Calculated properties

| formula | space group | system | theory | frequency below which heat is carried (50%) [cm-1] | frequency below which heat is carried (90%) [cm-1] |
|---|---|---|---|---|---|
| Co3O2F4 | P2_1/c | temp. 300 K | r2SCAN+U | 87 | 213 |
| ScV(PO4)2 | C2/m | temp. 300 K | r2SCAN+U | 94 | 240 |
| ferroelectric lithium metaniobate | - | temp. 300 K | DFT-r2SCAN | 90 | 235 |
| MgCdTe2 | Cm | temp. 300 K | r2SCAN+rVV10 | 23 | 60 |
| CuAl3As2Se2 | P-4m2 | temp. 600 K | DFT-r2SCAN | 44 | 116 |
| Sc11Ge10 | I4/mmm | at 600 K | DFT-r2SCAN | 52 | 135 |
| Sr2Pt3O9 | I23 | at 600 K | DFT-r2SCAN | 42 | 118 |
| Ba2Ge | Pnma | temp. 300 K | DFT-r2SCAN | 25 | 83 |
| MnTiO4 | P2_1/c | temp. 300 K | r2SCAN+U | 113 | 285 |
| NbSb3O8 | Pc | temp. 300 K | DFT-r2SCAN | 55 | 236 |